Simulation summary

Q: What does r²SCAN+rVV10 give for C₁₆H₁₆N₂O₄Zn (P2/c)?
A: The bulk modulus B is 12 GPa.

Task: estimate the r²SCAN result for Cr6NiIr5 (Immm).
Answer: mean Cr Bader volume 9.7 Å3, mean Ni Bader volume 12.1 Å3 and mean Ir Bader volume 17.9 Å3

Task: estimate the HSE06 result for CuPt₂ (I4/mmm).
Answer: DOS near EF (about ±0.2 eV) 0.738 states/eV per atom and mean Fermi velocity ⟨vF⟩ 5.280 10⁵ m/s

Q: What does r²SCAN+SOC give for electrons as charge carriers in VSbO₅ (C2/c)?
A: The Seebeck coefficient (1e+18 cm⁻³ doping, 900 K) is -674 μV K⁻¹, the Seebeck coefficient (1e+19 cm⁻³ doping, 900 K) is -476 μV K⁻¹, the Seebeck coefficient (1e+20 cm⁻³ doping, 900 K) is -280 μV K⁻¹ and the Seebeck coefficient (1e+21 cm⁻³ doping, 900 K) is -106 μV K⁻¹.

Task: estimate the r²SCAN+rVV10 result for Ni₂Ac₂Se (R3̄m).
Answer: reflectivity (450 nm) 37 %, reflectivity (550 nm) 40 %, reflectivity (633 nm) 42 % and reflectivity (650 nm) 43 %

Task: estimate the r²SCAN+rVV10 shifted to the HSE06 gap result for BiSeI (Pnma).
Answer: calculated E_onset − Eg 0.07 eV, photon energy at which the direct absorption coefficient reaches 10 μm⁻¹ 2.60 eV, α at 589 nm (direct transitions only) 0.00 per μm and limiting efficiency of a 0.5-micrometre-thick solar cell based on the direct absorption spectrum 17.2 %

Task: estimate the r²SCAN result for Ga₃CoZr₂ (P6₃/mmc).
Answer: CIELAB lightness L* 75, colour parameter a* -1, CIELAB b* 0.00 and CIE 1976 a,b chroma 1

Task: estimate the PBEsol result for Ti₄La₄SiGeO₁₈ (Cm).
Answer: mean high-frequency relative permittivity 5.067 and direction-averaged n(0) 2.251

Q: What does HSE06+SOC give for holes in RbNaS (P4/nmm)?
A: The highest power factor normalised by the relaxation time at room temperature is 8.7 ×10¹⁰ W/(m K² s), the highest power factor normalised by the relaxation time at 600 K is 24 ×10¹⁰ W/(m K² s) and the highest power factor normalised by the relaxation time at 900 K is 34 ×10¹⁰ W/(m K² s).

Q: What does r²SCAN+SOC give for electrons as charge carriers in köttigite (Zn₃(AsO₄)₂·8H₂O)?
A: The Seebeck coefficient (1e+18 cm⁻³ doping, 300 K) is -388 μV K⁻¹, the Seebeck coefficient (1e+19 cm⁻³ doping, 300 K) is -199 μV K⁻¹ and the Seebeck coefficient (1e+20 cm⁻³ doping, 300 K) is -61 μV K⁻¹.

Q: What does r²SCAN give for Mg2Pt9Ni (P4/mmm)?
A: The atomic volume is 14.8 Å^3/atom.

Q: What does r²SCAN+rVV10 give for LiOH·H₂O (C2/m)?
A: The mh* (19° from a*) is 2.9 m0, the m*h,b is 3.4 m0 and the hole eff. mass (19° from c) is 21 m0.

Q: What does r²SCAN give for AlCdCuS₃ (Cm) (600 K)?
A: The lattice thermal conductivity along the a axis is 2.2 W m-1 K-1, the κL along b is 3.0 W m-1 K-1 and the κL along c is 2.2 W m-1 K-1.

Q: What does r²SCAN+rVV10 give for Ni₂TaB₄ (Immm)?
A: The DOS near EF (about ±0.2 eV) is 0.367 states/eV per atom.

Q: What does PET-OMAD-S (machine-learned potential) give for InCdLiSe₃ (P1)?
A: The atomic volume is 26.5 Å^3/atom.

Task: estimate the r²SCAN result for BaSnGe (Pnma).
Answer: elastic shear modulus 17 GPa and elastic modulus 43 GPa

Task: estimate the r²SCAN result for WBa₃O₆ (P1̄).
Answer: elastic stiffness C45 -1.3 GPa, elastic stiffness C46 -8.5 GPa and elastic stiffness C56 -5.3 GPa

Task: estimate the r²SCAN+rVV10 shifted to the HSE06 gap result for TlRbSiTe₂S (C2/m).
Answer: static index of refraction (electronic only) 2.52, electronic part of the relative permittivity (εel) 6.34, refractive index n (λ = 589 nm) 2.83, long-wavelength Δn 0.162, 589 nm birefringence 0.128 and photon energy at which the direct absorption coefficient reaches 1 μm⁻¹ 2.39 eV

Q: What does r²SCAN give for GaZnRu₂Sc₄ (R3̄m)?
A: The CIELAB lightness L* is 73, the colour parameter a* is -6, the CIELAB b* is -2 and the CIE 1976 a,b chroma is 6.

Task: estimate the r²SCAN+U result for CsVS₂O₈ (P3̄) (300 K).
Answer: κL 1.9 W m-1 K-1 and ρc_v 1.78 MJ/(m³ K)

Q: What does r²SCAN+rVV10 give for a film of tetragonal TiAlN₂(001) [rock salt (100)] on rhombohedral InGaZnO₄(112̄0) (remark: this method failed a lab check: work of separation)?
A: The work of separation W_sep is 2.19 J/m2.

Task: estimate the r²SCAN+rVV10 result for a film of tetragonal Ti₃Ge(110) on cubic Ca(111).
Answer: work of separation W_sep 1.73 J/m2, shortest interatomic distance across the interface 2.96 angstrom and contact potential difference Φ(Ti₃Ge) − Φ(Ca) 0.59 eV

Q: What does HSE06 give for Vac_P in cubic GaP (remark: further charges may be stable)?
A: The full width at half maximum of the emission band at room temperature for hole capture at charge 0 is 0.36 eV.

Q: What does r²SCAN give for CoFe₃Y₂Si₄ (P4̄m2)?
A: The bulk modulus B is 125 GPa.

Q: What does HSE06 give for the (Ti_Hf–Vac_Hf) defect complex in HfO₂ (Pca2₁) (remark: the host may rearrange around Ti_Hf–v_Hf(0); Ti_Hf–v_Hf can rearrange into a lower defect; v_Hf(0) can rearrange into a lower defect; the host may rearrange around v_Hf(0); v_Hf can rearrange into a lower defect)?
A: The complex binding energy (energy cost of separating the pair) for (Ti_Hf–Vac_Hf)× from Ti_Hf× + Vac_Hf× is 0.51 eV.

Q: What does r²SCAN give for Mg3CuZn2 (Cmmm)?
A: The formation energy per atom is -0.07 eV/atom.

Task: estimate the optB86b-vdW result for Ge₂Pb₇C (R3m).
Answer: DOS near EF (about ±0.2 eV) 0.292 states/eV per atom

Task: estimate the HSE06 result for NaScIn2F6 (R3m).
Answer: calculated bandgap 4.11 eV

Q: What does r²SCAN give for InNiPtMg (F4̄3m) (external pressure of 6 GPa)?
A: The DOS near EF (about ±0.2 eV) is 0.480 states/eV per atom and the mean Fermi velocity ⟨vF⟩ is 7.044 10⁵ m/s.

Task: estimate the r²SCAN+rVV10 with HSE06 band edges result for orthorhombic CaZrO₃(001) on an orthorhombic Sr₂Ta₂O₇(010) substrate.
Answer: valence band offset (CaZrO₃ relative to Sr₂Ta₂O₇) 0.458 eV and conduction band offset (CaZrO₃ relative to Sr₂Ta₂O₇) 1.73 eV

Q: What does r²SCAN+rVV10 give for the (010) surface of RaSbO2Cl (Cmcm)?
A: The surface energy σ is 0.50 J/m2.

Task: estimate the r²SCAN result for Zr5CdPb3 (P63/mcm) (+1% biaxial strain in the (0001) plane, other dimensions held).
Answer: mean distance to the closest neighbouring atom 2.985 angstrom, shortest Cd nearest-neighbour distance 2.930 angstrom and first-shell Cd bond distance (max.) 2.999 angstrom